Simulation summary

At the GGA-PBEsol level, CdBe4Te5 in I-4m2, No. 119 shows a unit cell volume of 483.3 Å³ and a number of formula units Z of 2. At the r²SCAN level, Pt3Sc2Si2 in Pbam, No. 55 shows a volume of the unit cell (Z = 2) of 224.4 Å³. At the r²SCAN level, ScTlCs2F6 in Fm-3m, No. 225 shows a cell volume V of 822.8 Å³, a number of formula units Z of 4 and a volume per atom of 20.57 Å³. According to r²SCAN, AlScN2 in C2/m, No. 12 has a unit cell volume (16 atoms) of 185.2 Å³ and a volume per atom of 11.58 Å³. According to PET-MAD-S 1.6 (machine-learned potential), Y2TeS in P63/mmc has a unit cell volume of 199.7 Å³, a number of atoms in the cell of 8 and a volume per atom of 24.96 Å³. At the r²SCAN+D3(BJ)+SOC level, RuNbN2 in Pmc2_1, No. 26 shows a unit cell volume (Z = 2) of 93.49 Å³. At the PET-MAD-S 1.6 (machine-learned potential) level, SiSn in Imm2, No. 44 shows a unit-cell volume of 325.4 Å³, a number of formula units Z of 6 and a volume per atom of 27.12 Å³. According to GGA-PBE, scheelite-type BiAsO4 has a unit cell volume (24 atoms) of 315.9 Å³. At the HSE level, SnCu2 in P-3m1, No. 164 shows a unit cell volume of 96.55 Å³ and a number of formula units Z of 2. According to r²SCAN+D3(BJ), In4Se3S in R3m, No. 160 has a unit cell volume (hexagonal axes) of 689.5 Å³ and a number of formula units Z of 3. At the GGA-PBEsol level, Ru2Sc7Te2 in Imm2, No. 44 shows a cell volume of 465.1 Å³ and a number of atoms in the cell of 22. At the r²SCAN level, NbVO5 in P4/nmm shows a unit-cell volume of 187.6 Å³ and a number of atoms in the cell of 14. According to r²SCAN, RuMoP in P-62m, No. 189 has a unit-cell volume (Z = 3) of 121.9 Å³ and a volume per atom of 13.54 Å³. At the r²SCAN+rVV10 level, Bi2CuInO6 in P21/c shows a cell volume of 269.8 Å³ and a number of atoms in the cell of 20. At the r²SCAN level, OsNd2NaO6 in P2_1/c, No. 14 shows a unit cell volume (20 atoms) of 260.6 Å³. According to TM, Al2CuPtTi2 in P-6m2, No. 187 has a unit cell volume of 88.55 Å³, a number of formula units Z of 1 and a volume per atom of 14.76 Å³. At the LDA level, ZrHfSSe3 in Pm, No. 6 shows a cell volume V of 136.8 Å³ and a number of atoms in the cell of 6. According to GGA-PBE, Sr3SeCl4 in P21/m has a unit cell volume (Z = 2) of 489.6 Å³. At the PET-OMat-S (machine-learned potential) level, TiSi2 in Fm-3m, No. 225 shows a unit cell volume of 209.4 Å³ and a number of atoms in the cell of 12. At the r²SCAN level, Zr4Hf5C in P-3m1, No. 164 shows a cell volume (10 atoms) of 210.8 Å³. At the r²SCAN level, VO in P6_3/mmc, No. 194 shows a cell volume V (Z = 2) of 38.28 Å³. According to rVV10, 1T-PdSe2 in P-3m1 has a unit-cell volume (3 atoms) of 63.18 Å³. According to HSEsol, Nb2TiSi2C5 in P3m1, No. 156 has a conventional cell volume of 121.0 Å³ and a number of formula units Z of 1. According to HSE, Na12Nb4O17 in P1, No. 1 has a unit cell volume (33 atoms) of 403.9 Å³.